First-principles data

Within r²SCAN, Rb2WAs2O9 (P-1) is found to have an energy above hull of 0.0 meV/atom, a cohesive energy of 4.78 eV/atom, a density of 4.59 g/cm³ and a formation energy with spin-orbit coupling of -1.868 eV/atom.
Within r2SCAN+rVV10, C₁₂H₁₁I₂N₂ORh (No. 2) is found to have an energy above hull of 212 meV/atom, a cohesive energy of 4.92 eV/atom, a density of 2.56 g/cm³ and a formation energy with spin-orbit coupling of -0.115 eV/atom.
Within r2SCAN+U, Ba₄CaCu₂Fe₄F₂₈ (No. 5) is found to have an energy above hull of 46 meV/atom and a density of 4.49 g/cm³.
Nd₃MnAlS₇ (No. 173) was studied in r²SCAN (remark: 4f levels left out), where its energy above hull equals 0.0 meV/atom, its density equals 4.60 g/cm³ and its net moment without 4f moments equals 0.00 μB per formula unit.